Calculated properties

monoclinic Rb₃EuF₇ in Cm, No. 8 / r2SCAN / energy above hull (E_hull): 19 meV per atom / cohesive energy: 4.04 eV/atom / calculated density: 3.89 g/cm³
monoclinic Tl₂Sr₃Br₈ in C2/m, No. 12 / r²SCAN+rVV10 / energy above hull (E_hull): 83 meV per atom / cohesive energy: 3.63 eV/atom / calculated density: 4.20 g/cm³ / spin-orbit-corrected formation energy per atom: -1.874 eV/atom
tetragonal InPO₄ in I4₁/amd, No. 141 / r2SCAN / energy above hull (E_hull): 38 meV per atom / cohesive energy: 5.07 eV/atom / calculated density: 5.28 g/cm³; vs experiment: InPO4 (Cmcm): density = 4.9 g/cm³
monoclinic KCu₂Mg₂V₃O₁₂ in C2/c, No. 15 / r2SCAN / energy above hull (E_hull): 17 meV per atom / cohesive energy: 5.32 eV/atom / calculated density: 3.80 g/cm³
triclinic C₂₂H₁₆N₂ in P1̄, No. 2 / r²SCAN+rVV10 / energy above hull (E_hull): 296 meV per atom / cohesive energy: 5.27 eV/atom / calculated density: 1.30 g/cm³
monoclinic Li₇Fe₅O₁₂ in C2, No. 5 / r²SCAN+U / energy above hull (E_hull): 16 meV per atom / calculated density: 4.15 g/cm³
monoclinic YAu₂O₄ in C2/c, No. 15 / r2SCAN / energy above hull (E_hull): 35 meV per atom / cohesive energy: 4.67 eV/atom / calculated density: 10.08 g/cm³ / spin-orbit-corrected formation energy per atom: -1.500 eV/atom
tetragonal LiTl₂AgSe₄ in I4̄, No. 82 / r²SCAN+rVV10 / energy above hull (E_hull): 18 meV per atom / cohesive energy: 3.00 eV/atom / calculated density: 6.28 g/cm³ / spin-orbit-corrected formation energy per atom: -0.459 eV/atom
ZrSiO4 in I41/amd / r2SCAN / energy above hull (E_hull): 0.0 meV per atom / cohesive energy: 7.04 eV/atom / calculated density: 4.63 g/cm³; vs experiment: density = 4.65 g/cm³ (zircon, high-type zircon)
monoclinic ZnNiP₄O₁₂ in C2/c, No. 15 / r²SCAN+U / energy above hull (E_hull): 2 meV per atom / calculated density: 3.48 g/cm³
tetragonal Ce₃GeO₈ in I4̄2m, No. 121 / r2SCAN / energy above hull (E_hull): 54 meV per atom / cohesive energy: 6.40 eV/atom / calculated density: 6.58 g/cm³
trigonal LaIr₂O₆ in P3̄1m, No. 162 / r2SCAN / energy above hull (E_hull): 56 meV per atom / cohesive energy: 5.57 eV/atom / calculated density: 8.38 g/cm³ / spin-orbit-corrected formation energy per atom: -1.688 eV/atom
KBCF6 in P21/c / r2SCAN / energy above hull (E_hull): 219 meV per atom / cohesive energy: 4.72 eV/atom / calculated density: 2.45 g/cm³
CsSmW2O8 in P-3m1 / r2SCAN (remark: 4f levels left out) / energy above hull (E_hull): 44 meV per atom / calculated density: 4.87 g/cm³ / spin-orbit-corrected formation energy per atom: -2.689 eV/atom
orthorhombic Ba₂ZnSnS₅ in Cmc2₁, No. 36 / r²SCAN+rVV10 / energy above hull (E_hull): 49 meV per atom / cohesive energy: 4.27 eV/atom / calculated density: 4.53 g/cm³ / spin-orbit-corrected formation energy per atom: -1.493 eV/atom
trigonal K₂AgRhCl₆ in P3̄m1, No. 164 / r²SCAN+rVV10 / energy above hull (E_hull): 29 meV per atom / cohesive energy: 3.29 eV/atom / calculated density: 3.17 g/cm³
tetragonal Zr₂FePtSb₂ in I4̄2d, No. 122 / r2SCAN / energy above hull (E_hull): 0.0 meV per atom / cohesive energy: 5.30 eV/atom / calculated density: 9.28 g/cm³ / spin-orbit-corrected formation energy per atom: -0.819 eV/atom
monoclinic Bi₃MoO₇ in C2, No. 5 / r²SCAN+U / energy above hull (E_hull): 31 meV per atom / calculated density: 8.49 g/cm³ / spin-orbit-corrected formation energy per atom: -1.454 eV/atom
monoclinic BiMn₂I₈ in C2/m, No. 12 / r²SCAN+U+rVV10 / energy above hull (E_hull): 115 meV per atom / calculated density: 4.60 g/cm³ / spin-orbit-corrected formation energy per atom: -0.497 eV/atom
orthorhombic Sr₂InGaSe₅ in Cmc2₁, No. 36 / r²SCAN+rVV10 / energy above hull (E_hull): 19 meV per atom / cohesive energy: 4.02 eV/atom / calculated density: 5.32 g/cm³
hexagonal Ba₃Fe₂TeO₉ in P6₃mc, No. 186 / r²SCAN+U / energy above hull (E_hull): 0.0 meV per atom / calculated density: 6.40 g/cm³ / spin-orbit-corrected formation energy per atom: -2.330 eV/atom
Ti2ON2 in P1 / r2SCAN / energy above hull (E_hull): 61 meV per atom / cohesive energy: 6.49 eV/atom / calculated density: 4.43 g/cm³
triclinic In₂CrCl₂F₂ in P1̄, No. 2 / r²SCAN+U+rVV10 / energy above hull (E_hull): 48 meV per atom / calculated density: 4.35 g/cm³
triclinic C₅H₅N₂NaO₄ in P1̄, No. 2 / r²SCAN+rVV10 / energy above hull (E_hull): 417 meV per atom / cohesive energy: 4.69 eV/atom / calculated density: 1.72 g/cm³
monoclinic C₁₀H₁₆Br₆In₂P₂ in Pm, No. 6 / r²SCAN+rVV10 / energy above hull (E_hull): 64 meV per atom / cohesive energy: 4.08 eV/atom / calculated density: 2.60 g/cm³
rhombohedral Ag₂CdMnBr₆ in R3, No. 146 / r²SCAN+U+rVV10 / energy above hull (E_hull): 43 meV per atom / calculated density: 5.41 g/cm³
triclinic C₁₈H₁₆FeNO₃Re in P1̄, No. 2 / r²SCAN+rVV10 / energy above hull (E_hull): 268 meV per atom / cohesive energy: 5.14 eV/atom / calculated density: 2.22 g/cm³ / spin-orbit-corrected formation energy per atom: -0.081 eV/atom
KNa4CuO2Se in P4/mmm / r2SCAN / energy above hull (E_hull): 20 meV per atom / cohesive energy: 3.17 eV/atom / calculated density: 2.73 g/cm³
orthorhombic NaLa₂GaS₅ in Cmc2₁, No. 36 / r2SCAN / energy above hull (E_hull): 27 meV per atom / cohesive energy: 4.83 eV/atom / calculated density: 4.34 g/cm³
rhombohedral Ba₇Ti₂Nb₄O₂₁ in R3̄m, No. 166 / r2SCAN / energy above hull (E_hull): 1 meV per atom / cohesive energy: 6.47 eV/atom / calculated density: 6.14 g/cm³
triclinic C₁₆H₁₁MnN₄O₃ in P1̄, No. 2 / r²SCAN+rVV10 / energy above hull (E_hull): 294 meV per atom / cohesive energy: 5.27 eV/atom / calculated density: 1.74 g/cm³
X2-Sc₂SiO₅ / r2SCAN / energy above hull (E_hull): 15 meV per atom / cohesive energy: 6.92 eV/atom / calculated density: 3.51 g/cm³; vs experiment: density = 3.49 g/cm³